Simulation summary

| Compound | Symmetry | System | Functional | Four-phonon contribution to the total scattering rate of heat-carrying phonons at 300 K (BTE, r2SCAN) [%] | Phonon mean free path at which the normalized cumulative κL reaches 0.5 (BTE with r2SCAN, T = 300 K) [nm] |
|---|---|---|---|---|---|
| Mg2VO3 | No. 139 | temperature: 300 | DFT (r2SCAN) | 7.9 | 32.5 |